PBEsol+DMFT at 600 K run on Li3Fe2O5 (lithium iron oxide) in Cc, monoclinic finished: DMFT magnetic-ion character of the band-edge states (lesser of the two edge values, 0 if there is no gap or a broad band defines it) = 16 %
r2SCAN+rVV10 run on C10H12N2O6S2 in P21/c finished: energy spacing of the two uppermost valence bands = 0.22 eV
r2SCAN run on V12Rh3Ga intermetallic in Pmmm, orthorhombic finished: 3d-projected electron count per V site in the occupied bands = 3.9, occupied V 3d band centre relative to E_F = -1.75 eV, 4d-projected electron count per Rh site in the occupied bands = 8.2, occupied Rh 4d band centre relative to E_F = -3.76 eV, 4s-projected electron count per Ga site in the occupied bands = 1.2, occupied Ga 4s band centre relative to E_F = -7.46 eV
HSE06 run on BaCaZnS3 (barium calcium zinc sulfide) in Cmcm, orthorhombic, Ga dopant on a Zn site (Ga_Zn), substituted fraction x = 1/6 finished: substitution energy = 1.53 eV
r2SCAN+rVV10 run on KAuSe (potassium gold selenide) in Cmcm, orthorhombic finished: bulk modulus = 20 GPa
r2SCAN run on ZrIn2Al intermetallic in I-4m2, tetragonal finished: Zr 4d partial density of states at the Fermi level per eV per Zr atom = 0.81, In 5s partial density of states at the Fermi level per eV per In atom = 0.020, In 5p partial density of states at the Fermi level per eV per In atom = 0.13, Al 3p partial density of states at the Fermi level per eV per Al atom = 0.16
r2SCAN + spin-orbit coupling run on LaTeF in P63/mmc, hexagonal (remark: The undoped crystal's own electrons and holes change the coefficient by 10 μV/K or more up to 10¹⁸ per cm³ at 900 K, and the second set's often at heavier doping and lower temperature too. Those values hang on the gap, and on giving electrons and holes the same relaxation time. r2SCAN usually makes a gap too narrow. HSE06 gives these bands a gap of 1.36 eV) finished: a-axis Seebeck coefficient α_a (undoped, T = 600 K) = -52 uV/K, a-axis Seebeck coefficient α_a (undoped, T = 900 K) = -47 uV/K, intrinsic c-axis thermopower at 600 K = -544 uV/K, intrinsic c-axis thermopower at 900 K = -369 uV/K
r2SCAN+rVV10 run on 1L ZrS3 on an In (101) electrode finished: work of adhesion W_adh for rigid separation = 0.441 J m-2, vertical separation d_z at the interface = 3.17 angstrom, contact work function = 3.93 eV, ΔE_vac on adding the sheet = 0.785 eV
HSE06 run on CsFe2P6O18 in C2/m finished: max abs(m) in Fe atomic spheres = 3.85 μ_B
PBEsol run on ZnCdCu4O6 (zinc cadmium copper oxide) in Pmm2, orthorhombic finished: E_f = -0.76 eV atom⁻¹
r2SCAN run on BaSrW2O8 (barium strontium tungsten oxide) in I-4m2, tetragonal (remark: signs depend on the cell's orientation) finished: electro-optic coefficient r13 = 0.30 pm/V, electro-optic coefficient r51 = -0.23 pm/V
r2SCAN run on BaCr2H6 in Cmmm finished: E_f = -0.28 eV atom⁻¹
LDA run on LiMgAlO3 (lithium magnesium aluminum oxide) in Imm2, orthorhombic finished: V/N = 8.1 Å^3/atom
r2SCAN run on NpPuN3 (neptunium plutonium nitride) in C2/m, monoclinic finished: mean Bader basin volume V_Bader of Np = 16.6 Å³, mean Bader basin volume V_Bader of Pu = 19.4 Å³, mean Bader basin volume V_Bader of N = 13.5 Å³
r2SCAN run on NpFe2Si2 (neptunium iron silicide) in I4/mmm, tetragonal finished: ε″ (interband, 3 eV) = 12, ε″ (interband, 5 eV) = 8.9
LDA run on HgZnS2 in P63mc finished: lowest zone-center optical phonon frequency (negative if imaginary) = 24.27 cm⁻¹
r2SCAN run on Ba2AuZnGe2 in P-6m2 finished: mean Bader basin volume V_Bader of Ba = 28.4 Å³, mean Bader basin volume V_Bader of Au = 29.5 Å³, mean Bader basin volume V_Bader of Zn = 22.4 Å³, mean Bader basin volume V_Bader of Ge = 29.9 Å³
rVV10 run on thiourea (CH4N2S) phase VI, P = 3 GPa finished: effective mass of electrons = 1.70 m_0
r2SCAN+rVV10 and HSE06 run on AgC2S2O6F6 in P-1 finished: maximum polar-mode LO frequency ω_LO = 1317 cm⁻¹
r2SCAN+rVV10 run on C14H14N4O3S in P21, monoclinic finished: V_zz at the S nucleus = 20.3 ×10²¹ V/m², quadrupole asymmetry parameter for sulfur = 0.88, unsigned quadrupole coupling constant (QCC) of S = 34.1 MHz, highest zero-field quadrupole resonance frequency of the S nuclei = 19.1 MHz
r2SCAN+rVV10 run on Cs4YI7 (cesium yttrium iodide) in C2/m, monoclinic finished: V_zz at the Y nucleus = 7.91 ×10²¹ V/m², quadrupole asymmetry parameter for yttrium = 0.47
r2SCAN+rVV10 run on Ba3ScAs3 in P21/c finished: elastic tensor component C11 = 62.9 GPa, elastic tensor component C12 = 25.2 GPa, elastic tensor component C13 = 28.8 GPa, elastic tensor component C22 = 51.0 GPa, elastic tensor component C23 = 23.5 GPa, elastic tensor component C33 = 59.4 GPa
r2SCAN+U run on LiMn2(PO4)2·2H2O in P1, triclinic finished: separation of the two highest valence bands in the VBM spin channel = 0.57 eV
r2SCAN run on Zr4Rh7Ga6 intermetallic in Im-3m, cubic (remark: metallic, and in good metals electrons carry most of the heat) finished: bulk/shear modulus ratio = 2.37, speed of longitudinal sound waves = 5.44 km/s, transverse elastic wave velocity v_t = 2.83 km/s, mean sound velocity v_m = 3.17 km/s, Debye temperature = 374 K, theoretical minimum κ_L = 0.97 W m-1 K-1
PBEsol run on LiNbO3-type ULiO3(11-20) surface, 10.8 Å thick layer (remark: doubtful: the gap is so narrow that the bands may be crossed or inverted) finished: calculated bandgap energy = 0.13 eV
r2SCAN run on NbAu4Zn intermetallic in P4/mmm, tetragonal finished: elastic tensor component C11 = 187 GPa, elastic tensor component C12 = 133 GPa, elastic tensor component C13 = 146 GPa, elastic tensor component C33 = 178 GPa, elastic tensor component C44 = 54.8 GPa, elastic tensor component C66 = 40.0 GPa
r2SCAN+rVV10 run on CaMg2N2 (0001) on a SrS (100) substrate finished: ideal work of separation = 0.552 J m-2, shortest film–substrate distance = 2.64 angstrom, interface dipole potential step ΔV = 0.477 eV
r2SCAN run on Ti6RhZn5 intermetallic in Immm, orthorhombic finished: rigidity modulus = 47.0 GPa, tensile modulus = 125 GPa, Poisson's ratio = 0.33, crystal density = 6.52 g/cm^3, bulk modulus (K) = 126 GPa, elastic anisotropy (universal index) = 3.6
r2SCAN run on NbWB3 (niobium tungsten boride) in Cmcm, orthorhombic finished: ρλ along the worst axis = 17.8 ×10⁻¹⁶ Ω m²
r2SCAN run on Be5Ti intermetallic in P6/mmm, hexagonal finished: DOS near E_F (about ±0.2 eV) = 0.300 states/eV per atom, unscreened plasma energy averaged over polarisation directions = 3.367 eV, ħω_p,ab = 3.421 eV, bare c-axis plasma frequency ω_p,c = 3.256 eV, orientationally averaged ρλ figure of merit = 17.20 10⁻¹⁶ Ω m², ρλ figure of merit for basal-plane transport = 15.38 10⁻¹⁶ Ω m²
r2SCAN+rVV10 run on K3BrCl2(10-12) surface in P-3m1, trigonal finished: surface ionization potential = 6.11 eV
r2SCAN+rVV10 run on AgSbTe in C2/m, monoclinic finished: CIELAB lightness L* = 82, CIE 1976 a* coordinate = 0.00, CIELAB b* (+ yellow, − blue) = -1, CIELAB chroma = 1